Formula	Symmetry	Case	Method	Remark	⟨B–N⟩ bond length [Å]	⟨Pd–N⟩ bond length [Å]
BxPd1−xN (x = 0.967)	P63/mmc	chemically disordered alloy	r2SCAN+rVV10	The cell didn't keep the structure that is given, since its atoms moved up to 1.3 Å from their sites, the atoms of one kind of site moved 0.32 Å together and it was strained by 11%, so its values are those of a distorted form	1.45	1.99